Within PBEsol, Hg<sub>2</sub>LuNaO<sub>4</sub> [C2/m, No. 12] is found to have a volume of the conventional unit cell of 256.2 Å³, a number of formula units Z of 2 and a volume per atom of 16.01 Å³.

Within PBEsol, Al<sub>4</sub>AsP<sub>2</sub>Sb [Pm, No. 6] is found to have a unit cell volume of 184.9 Å³ and a number of atoms in the cell of 8.

B<sub>4</sub>LuNi [I4/mmm, No. 139] was studied in r2SCAN, where its cell volume V (48 atoms) equals 464.6 Å³.

Within r2SCAN, CuGaPtZn [F-43m, No. 216] is found to have a cell volume of 219.7 Å³ and a number of formula units Z of 4.